Crystal	Space group	Case	Method	Remark	Result
CaThBr6	Pmma, No. 51	mobile holes (h⁺)	r2SCAN + spin-orbit coupling	-	S at carrier concentration 1e+18 cm⁻³ and T = 900 K 669 uV/K; S at carrier concentration 1e+19 cm⁻³ and T = 900 K 471 uV/K; S at carrier concentration 1e+20 cm⁻³ and T = 900 K 275 uV/K; S at carrier concentration 1e+21 cm⁻³ and T = 900 K 100 uV/K
Ca2RuAuN	P4/mmm, No. 123	-	DFT (r2SCAN)	-	plasma frequency ω_p 4.94 eV; Fermi velocity v_F (rms) 6.92 ×10⁵ m/s; interconnect figure of merit ρλ 14.5 ×10⁻¹⁶ Ω m²; ħω_p,min 2.84 eV; plasma frequency along the direction where it is highest 7.55 eV; figure of merit ρλ along the optimal transport axis 6.44 ×10⁻¹⁶ Ω m²
MgO	Fm-3m	B on Mg's site next to N on O's site	DFT (r2SCAN)	-	E(0/-2) - E_VBM 5.40 eV
Cs2U2S5	Cmce, No. 64	-	r2SCAN+rVV10	-	highest spin moment in any atom-centred sphere 1.87 Bohr magnetons; altermagnetic stabilisation energy, min E_other − min E_AM -7.2 meV per magnetic atom
rhombohedral GeSe	-	wavelength: 1800, thickness: 2500, diameter: 30, bias: 5, gap: HSE06, bands: semilocal	HSE06, with r2SCAN's spin-orbit correction	-	theoretical bandgap of the photodiode absorber 0.60 eV
WSTe	R3m, No. 160	under biaxial strain of +2% in the (0001) plane	SevenNet-0+D3(BJ) (machine-learned potential)	-	lowest zone-centre optic mode frequency (negative when imaginary) 22.35 1/cm
SrLaInO4	Pca21, No. 29	-	hybrid DFT (HSE06)	-	theoretical direct band gap 4.31 eV; theoretical E_g (with SOC) 4.31 eV
Zr3As2	Pnma, No. 62	-	DFT (r2SCAN)	-	ρ × λ (worst axis) 39.8 ×10⁻¹⁶ Ω m²
Li2MnTe2	P-3m1, No. 164	-	DFT (r2SCAN)	-	site magnetic moment (max.) 4.57 Bohr magnetons; magnetization 0.00 T; min(E_non-FM) − E_FM -4 meV per magnetic atom
YIr4B4	P42/n, No. 86	electrons in the conduction band	r2SCAN + spin-orbit coupling	The undoped crystal's own electrons and holes change the coefficient by 10 μV/K or more up to 10²¹ per cm³ at 300 K, up to 10²¹ at 600 K and up to 10²¹ at 900 K, and the second set's often at heavier doping and lower temperature too. Those values, of which some even have their sign reversed, hang on the overlap, and on giving electrons and holes the same relaxation time. r2SCAN can close a real gap. HSE06 gives these bands no gap	S at carrier concentration 1e+18 cm⁻³ and T = 900 K 13 uV/K; S at carrier concentration 1e+19 cm⁻³ and T = 900 K 13 uV/K; S at carrier concentration 1e+20 cm⁻³ and T = 900 K 13 uV/K; S at carrier concentration 1e+21 cm⁻³ and T = 900 K 12 uV/K
Li4MgZn12Ga12	I-43m, No. 217	-	r2SCAN, for the best-conducting or the mean polarisation	-	first plasmon energy E_p (best-conducting or mean polarisation) 13.23 eV
Be4ThN4	I422, No. 97	-	DFT (r2SCAN)	-	ρ_calc 5.37 g/cc; atomization energy per atom 5.54 eV atom⁻¹
SrSc5Al3	P63/mcm, No. 193	-	DFT (r2SCAN)	-	Sc 3d partial density of states at the Fermi level per eV per Sc atom 1.14; Sr 4d partial density of states at the Fermi level per eV per Sr atom 0.59; Al 3p partial density of states at the Fermi level per eV per Al atom 0.21
non-crystalline HZO (Hf:Zr = 85:15)	-	-	r2SCAN+rVV10	a learned potential made the glass	volumetric mass density 8.952 g/cc; modulus of elasticity in tension 156.210 GPa; mean cationic coordination number ⟨CN⟩ 6.561; mean bond length ⟨d⟩ 2.114 Å; formation energy relative to the pure elements -3.721 eV atom⁻¹
Y3MgAgAu2Cd2	Amm2, No. 38	-	DFT (r2SCAN)	-	Bader partial charge averaged over Y sites 1.71 e; Bader partial charge averaged over Mg sites 1.39 e; Bader partial charge averaged over Ag sites -1.44 e; Bader partial charge averaged over Au sites -2.10 e; Bader partial charge averaged over Cd sites -0.44 e
YB4	P4/mbm, No. 127	-	revTPSS	-	net spin moment 0.00 μ_B/atom